Simulation summary

r²SCAN+rVV10 predicts that ordered As2Te1.5S1.5 [P2_1, #4] has a static dielectric constant of 13.6.
As measured, CuI (F-43m) has a static permittivity of 6.5. DFT (PBE) predicts that zinc blende CuI (remark: doubtful) has a static dielectric constant of 8.1.
Experimentally, PbZr0.5Ti0.5O3 (alloy) has a static permittivity of 1800. DFT (PBE) gives ordered PbZr0.5Ti0.5O3 [Pmm2, #25] a static dielectric constant of 144.9.
DFT (r2SCAN) gives NaInO4H4 [P1, #1] a static dielectric constant of 8.0.
DFT (PBEsol) gives Sr2ZnMoO6 [I4/m] a static dielectric constant of 34.7.
DFT (PBE) gives Hf2ZrSnO8 [I-42m] a static dielectric constant of 117.2.
In the lab, unstrained GaP (zincblende, F-43m) shows a static permittivity of 11.1 (300 K). DFT (PBE) predicts that wurtzite GaP (under biaxial strain of +0.75% in the (0001) plane) (remark: doubtful) has a static dielectric constant of 12.7.
DFT (PBEsol) gives GeSb2O5 [C2/c, #15] a static dielectric constant of 23.7.
Experimentally, LiTaO3 (R3c) has a static permittivity of 41. DFT (PBEsol) gives ferroelectric LiTaO3 [R3c] a static dielectric constant of 40.4.
DFT (r2SCAN) predicts that PdGeS [R3, #146] has a static dielectric constant of 30.2.
r²SCAN+rVV10 predicts that MgNaAs [P6_3mc, #186] has a static dielectric constant of 14.5.
Measurements on unstrained Bi0.5Na0.5TiO3 (alloy, perovskite, rhombohedral, R3c) find a static permittivity of 705 (ceramic, 298 K, at 100 kHz, 95% dense, LCR meter). DFT (r2SCAN) gives Ti2BiNaO6 [R3, #146] (+0.8% uniaxial deformation along [0001]) a static dielectric constant of 75.8.
DFT (r2SCAN) predicts that BeLiN [P2_1/c, #14] has a static dielectric constant of 8.8.
r²SCAN+rVV10 predicts that PbMgF6 [R-3] has a static dielectric constant of 6.2.
PBE+D3(BJ) predicts that AuCl [I4_1/amd, #141] has a static dielectric constant of 6.0.
r²SCAN+rVV10 gives α-ZrNI [Pmmn, #59] a static dielectric constant of 15.6.